DFT results

## trigonal Na6S5O (P31m)
CHGNet 0.3.0 (machine-learned potential) results
remark: doubtful: it relaxed to a cell whose proportions differ from the given one's by over 8%
volume of the unit cell (Z = 1): 257.6 Å³

## ZnCN2 (Fdd2)
r2SCAN+rVV10 results
volume of the unit cell (Z = 8): 409.0 Å³
volume per atom: 12.78 Å³

## orthorhombic VMoP2 (Imm2)
TM results
volume of the unit cell: 109.0 Å³
number of formula units Z: 2
volume per atom: 13.62 Å³

## triclinic SbSe2F6 (P-1)
r2SCAN+D4 results
volume of the unit cell (Z = 2): 303.3 Å³
volume per atom: 16.85 Å³

## W4Mo3 (C2/m)
DFT-r2SCAN results
volume of the unit cell (14 atoms): 221.1 Å³

## orthorhombic CdSnZn2O4 (Imm2)
PBEsol+D3 results
volume of the unit cell (Z = 2): 232.7 Å³

## cubic CuI (F-43m)
r2SCAN+rVV10 results
volume of the unit cell: 1680 Å³
number of formula units Z: 32

## orthorhombic HfTiZr2O8 (C222)
vdW-DF2 results
volume of the unit cell (24 atoms): 345.2 Å³

## GeSi4C5 (Cmc21)
r2SCAN+rVV10 results
volume of the unit cell: 424.0 Å³
number of formula units Z: 4

## monoclinic NiSnSb2S6 (P21/c)
r2SCAN+rVV10 results
volume of the unit cell: 838.0 Å³
number of atoms in the cell: 40
volume per atom: 20.95 Å³

## cubic Ni7Sn (Fm-3m)
DFT-PBEsol results
volume of the unit cell (Z = 4): 366.6 Å³

## tetragonal SrRh2P2 (I4/mmm)
DFT-PBE results
volume of the unit cell: 186.4 Å³
number of formula units Z: 2

## Ti2PbO (P63/mmc)
DFT-r2SCAN results
volume of the unit cell (Z = 2): 122.4 Å³
volume per atom: 15.30 Å³

## tetragonal K3Co2Cl7 (I4/mmm)
PET-OMat-S (machine-learned potential) results
volume of the unit cell: 613.4 Å³
number of formula units Z: 2
volume per atom: 25.56 Å³

## SrGe5(P2Se6)3 (Pc)
r2SCAN+rVV10 results
volume of the unit cell: 1527 Å³
number of formula units Z: 2

## monoclinic W2HfSnS8 (C2/m)
DFT-r2SCAN results
volume of the unit cell (24 atoms): 521.4 Å³